DFT results

According to r²SCAN, EuPdP [P63/mmc] has a states at the Fermi level of 1.26 per eV per atom.
At the LDA level, GeSi4C5 [I-4, tetragonal] shows a theoretical smallest direct gap of 2.031 eV.